Computed values

We ran r²SCAN on a learned potential's paths on Zn hopping between interstitial positions in orthorhombic Zn$_2$TiON$_2$ (Cmc2$_1$) (ion charge: 2, path: the easiest that leads in all three directions) and found that its migration barrier in all three directions is 0.21 eV.
When vacancy-mediated O self-diffusion in monoclinic tantala (Ta$_2$O$_5$) (C2/m) (ion charge: -2, path: the easiest that leads in all three directions) is calculated with r²SCAN on a learned potential's paths, the migration barrier in all three directions is 2.15 eV.
When vacancy-mediated Ag self-diffusion in cubic silver orthophosphate (Ag$_3$PO$_4$) (P$\bar{4}$3n) (ion charge: 1, path: the easiest that leads in all three directions) is calculated with r²SCAN on a learned potential's paths, the migration barrier in all three directions is 0.31 eV.
We ran r²SCAN on a learned potential's paths on vacancy-mediated N self-diffusion in orthorhombic ordered Ga$_{0.5}$Al$_{0.5}$N (Pmc2$_1$) (ion charge: -3, path: the easiest that leads in all three directions) and found that its migration barrier in all three directions is 3.06 eV.